Computed values

## perovskite YTiO3 [Pnma]
r2SCAN+U, harmonic results
⟨ω_ph⟩ (r2SCAN+U): 338 cm⁻¹
highest lattice vibrational frequency from r2SCAN with a Hubbard U correction: 680 cm⁻¹
phonon zero-point energy E_ZP from r2SCAN with a Hubbard U correction: 62.9 meV per atom